| compound | space group | system | theory | result |
|---|---|---|---|---|
| 1T-NbS2 | P-3m1 | under 1 GPa pressure | HSE06+D3(BJ) | DOS near E_F (about ±0.2 eV) 0.417 states/eV per atom; average Fermi velocity 6.113 10⁵ m/s |
| B2 NiMn | - | +1% isotropic strain within the (001) plane | PBEsol+DMFT | highest long-lived on-site d-electron moment in the paramagnetic (PM) phase 3.530 μ_B; maximum short-time (τ = 0) d-shell moment 3.682 μ_B |